Calculated properties

We ran r2SCAN meta-GGA on V4CAs2N (space group P-3m1) and found that its CIE L* is 78, its color coordinate a* is 0.00, its b* value is 6 and its chroma (C*ab) is 6. We ran r2SCAN meta-GGA on Sc5ZrIr4 (space group P4/mmm) and found that its CIE L* is 78, its color coordinate a* is 0.00, its b* value is 13 and its chroma (C*ab) is 13. We ran r2SCAN meta-GGA on Sc4As3S (space group Cmmm) and found that its CIE L* is 67, its color coordinate a* is -2, its b* value is -2 and its chroma (C*ab) is 2. We ran r2SCAN meta-GGA on Mg3Ir3Si8 (space group F-43m) and found that its CIE L* is 72, its b* value is 6 and its chroma (C*ab) is 10. We ran r2SCAN meta-GGA on AgIn4Ga (space group I4/mcm) and found that its CIE L* is 94, its color coordinate a* is 0.00, its b* value is 0.00 and its chroma (C*ab) is 1. We ran r2SCAN meta-GGA on PdAg8 (space group I4/mmm) and found that its CIE L* is 89, its color coordinate a* is 2, its b* value is 9 and its chroma (C*ab) is 9. We ran r2SCAN meta-GGA on YIn2Sn2 (space group Cmcm) and found that its CIE L* is 88, its color coordinate a* is 0.00, its b* value is 0.00 and its chroma (C*ab) is 0.00. We ran r2SCAN meta-GGA on SrLaPdAg (space group Amm2) and found that its CIE L* is 76, its color coordinate a* is -1, its b* value is 3 and its chroma (C*ab) is 4. We ran r2SCAN meta-GGA on HfPd5Ge (space group P4/mmm) and found that its CIE L* is 82, its color coordinate a* is -2, its b* value is 0.00 and its chroma (C*ab) is 2. When Zr4NiZn (space group I422) is calculated with r2SCAN meta-GGA, the CIE L* is 80, the color coordinate a* is 3, the b* value is 1 and the chroma (C*ab) is 4. We ran r2SCAN meta-GGA on Ti6NbRu5 (space group Immm) and found that its CIE L* is 82, its color coordinate a* is 1, its b* value is 2 and its chroma (C*ab) is 2. We ran r2SCAN meta-GGA on Sc3TaAl8 (space group R3m) and found that its CIE L* is 82, its color coordinate a* is -1, its b* value is 2 and its chroma (C*ab) is 2. We ran r2SCAN meta-GGA on Ta2MoB2 (space group P4/mbm) and found that its CIE L* is 77, its color coordinate a* is 4, its b* value is 0.00 and its chroma (C*ab) is 4. We ran r2SCAN meta-GGA on Mg2NiSn2 (space group C2/m) and found that its CIE L* is 81, its color coordinate a* is -1, its b* value is 1 and its chroma (C*ab) is 1. We ran r2SCAN meta-GGA on Heusler LiPd2Ge (space group Fm-3m) and found that its CIE L* is 76, its color coordinate a* is 8, its b* value is 20 and its chroma (C*ab) is 22. We ran r2SCAN meta-GGA on Mo2CrSi (space group P42/mmc) and found that its CIE L* is 82, its color coordinate a* is -2, its b* value is 4 and its chroma (C*ab) is 5. When Y2ZnGa8 (space group P4/mmm) is calculated with r2SCAN meta-GGA, the CIE L* is 89, the color coordinate a* is -1, the b* value is 2 and the chroma (C*ab) is 2. We ran r2SCAN meta-GGA on Hf2AgAu (space group P4mm) and found that its CIE L* is 77, its color coordinate a* is 0.00, its b* value is -6 and its chroma (C*ab) is 6. We ran r2SCAN meta-GGA on Pd8Bi2As (space group C2/m) and found that its CIE L* is 79, its color coordinate a* is 0.00, its b* value is 5 and its chroma (C*ab) is 5. We ran r2SCAN meta-GGA on Ca4MgZn2 (space group R-3m) and found that its CIE L* is 77, its color coordinate a* is 4, its b* value is 2 and its chroma (C*ab) is 5. When SrAu3Zn (space group I4mm) is calculated with r2SCAN meta-GGA, the CIE L* is 86, the color coordinate a* is -3, the b* value is 4 and the chroma (C*ab) is 5. We ran r2SCAN meta-GGA on Hf2Zr3Al (space group Pmc21) and found that its CIE L* is 81, its color coordinate a* is 0.00, its b* value is 0.00 and its chroma (C*ab) is 0.00. When Mg3Rh2Pt (space group P4/mmm) is calculated with r2SCAN meta-GGA, the CIE L* is 83, the color coordinate a* is -1, the b* value is 6 and the chroma (C*ab) is 6. We ran r2SCAN meta-GGA on Y4Ir3Cu (space group P4/mmm) and found that its CIE L* is 72, its color coordinate a* is 9, its b* value is 7 and its chroma (C*ab) is 11.